Simulation summary

Q: What does PET-OMAD, quasi-harmonic to first order, at constant pressure (on a structure that the potential relaxed and DFT didn't) give for half-Heusler HfCoSb in F-43m?
A: The MLIP-predicted specific heat at constant pressure at 300 K is 71.4 J/(mol K).

Task: estimate the PET-MAD, harmonic (on a structure that the potential relaxed and DFT didn't) result for ZrAsTe in P4/nmm.
Answer: upper edge divided by lower edge of the lowest-frequency gap in the phonon spectrum computed with a machine-learning force field (1 without a gap) 1, ZPE (MLIP) 25.6 meV per atom, vibrational contribution to the entropy at T = 298 K (ML potential) 113.1 J/(mol K) and harmonic vibrational heat capacity at T = 298 K using a machine-learning force field (MLFF) 71.7 J/(mol K)

Q: What does PET-OMAD-S (machine-learned potential) give for MgCd3Te4 in P-43m?
A: The αV/3 (300 K) is 5.626 10⁻⁶/K, the macroscopic Grüneisen parameter at 300 K is 0.552, the constant-pressure heat capacity (Cp) at 300 K is 193.68 J/(mol K) and the absolute entropy at 298.15 K is 365.12 J/(mol K).

Task: estimate the a learned potential, quasi-harmonic to first order, at constant pressure, on a structure that the potential relaxed and DFT didn't result for rhombohedral NaIn5Se5S3 in R3m.
Answer: MLIP-predicted specific heat at constant pressure at 300 K 332 J/(mol K)

Q: What does a learned potential, quasi-harmonic to first order, at constant pressure, on a structure that the potential relaxed and DFT didn't give for orthorhombic GdCo2B6 in Immm?
A: The MLIP-predicted specific heat at constant pressure at 300 K is 150.3 J/(mol K).

Task: estimate the self-consistent phonons (a learned potential corrected by r²SCAN, on DFT's structure as the potential relaxed it when warm) result for Ta3Rh3ZnSb2 in Imm2 (temperature: 300).
Answer: vibrational entropy at 300 K from SCPH with an r2SCAN-corrected machine-learning potential 298.8 J/(mol K), SCPH stabilisation temperature with a machine-learned force field corrected to the r2SCAN level 0.0 K and anharmonicity measure σ^A at 300 K without zero-point motion (SCPH, r2SCAN-corrected potential) 0.14

Q: What does self-consistent phonons (a learned potential corrected by PBEsol, on DFT's structure as the potential relaxed it when warm) give for LiCaLaSe3 in Imm2 (temperature: 300)?
A: The F_vib(300 K) from SCPH with a PBEsol-corrected MLIP is -38.3 meV per atom, the vibrational entropy at 300 K (SCPH, PBEsol-corrected ML potential) is 226.8 J/(mol K) and the onset temperature of dynamic stability by SCPH using a PBEsol-corrected machine-learning potential is 0.0 K.

Q: What does PBEsol+DMFT at 600 K with J = 0.4 eV and a fixed double counting, paramagnetic give for cattierite (CoS2) (j: 0.4, double counting: fixed, kelvin: 600)?
A: The paramagnetic DMFT band gap is 0.0 eV, the m*/m_band (DMFT) is 1.9, the DMFT Sommerfeld coefficient Cel/T per formula unit is 13.1 mJ/(mol K²), the largest screened local moment along one axis from paramagnetic DMFT is 0.5 μB and the largest DMFT instantaneous local moment m_inst along the spin quantisation axis is 1.37 μB.
As measured, CoS2 (Pa-3) has a band gap of 0 eV (a metal, no gap) and a Sommerfeld coefficient of 25.8 mJ/(mol K²) (single crystal).

Q: What does PBEsol give for γ-TiAl in P4/mmm (2 GPa)?
A: The lowest Γ-point phonon frequency excluding acoustic modes (imaginary reported as negative) is 277.9 cm^-1, the αV/3 (300 K) is 8.561 10⁻⁶/K, the macroscopic Grüneisen parameter at 300 K is 1.357, the constant-pressure heat capacity (Cp) at 300 K is 45.80 J/(mol K) and the absolute entropy at 298.15 K is 47.26 J/(mol K).
In the lab, TiAl (δ) at ambient pressure shows a standard entropy of 52.3 J/(mol K) (298 K). In the lab, TiAl (L1_0, P4/mmm) at ambient pressure shows a linear thermal expansion coefficient of 11 10⁻⁶/K.

Task: estimate the PBEsol result for B2 AuZn.
Answer: αV/3 (300 K) 20.90 10⁻⁶/K, macroscopic Grüneisen parameter at 300 K 3.425, constant-pressure heat capacity (Cp) at 300 K 52.10 J/(mol K) and absolute entropy at 298.15 K 93.82 J/(mol K)
Experimentally, it has a linear thermal expansion coefficient of 19.9 10⁻⁶/K (298 K) and a heat capacity of 52.6 J/(mol K) (298 K).

Task: estimate the PET-OMAD-S (machine-learned potential) result for cubic ordered Cd0.75Hg0.25S in P-43m.
Answer: αV/3 (300 K) 4.293 10⁻⁶/K, macroscopic Grüneisen parameter at 300 K 0.497, constant-pressure heat capacity (Cp) at 300 K 46.60 J/(mol K) and absolute entropy at 298.15 K 76.48 J/(mol K)

Task: estimate the PBEsol result for FeSi-type PtAl.
Answer: lowest Γ-point phonon frequency excluding acoustic modes (imaginary reported as negative) 98.68 cm^-1, αV/3 (300 K) 9.252 10⁻⁶/K, macroscopic Grüneisen parameter at 300 K 2.155, constant-pressure heat capacity (Cp) at 300 K 46.42 J/(mol K) and absolute entropy at 298.15 K 61.90 J/(mol K)

Q: What does PBEsol, harmonic give for cubic NbC (element: Nb)?
A: The PBEsol first phonon gap edge ratio (upper/lower, 1 if gapless) is 2.23, the ZPE (PBEsol) is 72.1 meV per atom, the vibrational entropy at 298 K (PBEsol) is 34.8 J/(mol K), the PBEsol harmonic phonon heat capacity CV at 298 K is 36.6 J/(mol K), the average Nb vibrational frequency (PBEsol) is 195 cm^-1 and the 1D u_rms (Nb, 298 K, PBEsol) is 0.051 angstrom.
In the lab, it shows a standard entropy of 37.26 J/(mol K) (298 K) and a heat capacity of 8.88 cal/(mol K) (298 K).

Q: What does r²SCAN, harmonic, at constant volume give for orthorhombic BeSi2O5 in Ccc2?
A: The r²SCAN-calculated harmonic lattice heat capacity Cv at 298 K is 115.2 J/(mol K).

Task: estimate the PBEsol result for tetragonal KLiS in P4/nmm.
Answer: lowest Γ-point phonon frequency excluding acoustic modes (imaginary reported as negative) 110.8 cm^-1, αV/3 (300 K) 26.80 10⁻⁶/K, linear thermal expansion coefficient perpendicular to the c axis at 300 K 28.09 10⁻⁶/K, linear thermal expansion coefficient parallel to the c axis at 300 K 24.20 10⁻⁶/K, macroscopic Grüneisen parameter at 300 K 1.372 and constant-pressure heat capacity (Cp) at 300 K 69.93 J/(mol K)

Task: estimate the r²SCAN, harmonic result for tetragonal NbSiSb in P4/nmm (element: Sb).
Answer: upper edge divided by lower edge of the lowest-frequency gap in the r2SCAN phonon spectrum (set to 1 without a gap) 1, r2SCAN zero-point vibrational energy 41.1 meV per atom, r2SCAN phonon entropy Sph(298 K) 80.1 J/(mol K), r²SCAN-calculated harmonic lattice heat capacity Cv at 298 K 67.5 J/(mol K), mean vibration frequency of antimony atoms with the r²SCAN meta-GGA 147 cm^-1 and r2SCAN rms vibrational amplitude of Sb per Cartesian direction at 298 K 0.062 angstrom